1. Rb4MnBr6 (R-3c): r²SCAN+U+rVV10 distance to the next valence band of its spin 0.00 eV
2. As3 Ge1 Mn4 (Pmm2): r2SCAN elastic constant (C11) 120 GPa, elastic constant (C12) 32.9 GPa, elastic constant (C13) 53.2 GPa, elastic constant (C22) 105 GPa, elastic constant (C23) 33.6 GPa, elastic constant (C33) 122 GPa
3. CeBeSc2N4 (Cmcm): r²SCAN shifted to the HSE06 gap calculated onset above band gap 0.90 eV, onset of direct absorption at 10 per μm 2.16 eV, direct absorption at 589 nm 8.0 per μm, efficiency of an ideal solar cell 0.5 μm thick by direct absorption 11.5 %
4. Pb2 Se2 Te1 Zn1 (P$\bar{3}$m1): WC density of states within about 0.2 eV of the Fermi level 0.032 states/eV per atom